{"compound": "CaMgSi", "space_group": "P63/mmc, #194", "method": "DFT (r2SCAN)", "magnetic moment per formula unit [μB]": 0.00}
{"compound": "Co15AgSn4", "space_group": "P4/mmm, #123", "method": "DFT (LDA)", "remark": "another spin order may be lower", "net magnetic moment per f.u. [μB]": 17.62}